Calculations on Cs1 Na1 S1 (P42/mmc) with GAM yield a unit cell volume of 232.6 Å³ and a number of formula units Z of 2.
Calculations on La2RhPdB2N2 (P-4m2) with HSE12 yield a cell volume V of 112.3 Å³ and a number of formula units Z of 1.
With DFT-r2SCAN, we obtain for W2Co3P (P63/mmc) a unit cell volume (12 atoms) of 139.1 Å³.
With DFT-r2SCAN, we obtain for Cu2AlS3 (Cm) a volume of the conventional unit cell (12 atoms) of 217.3 Å³ and a volume per atom of 18.11 Å³.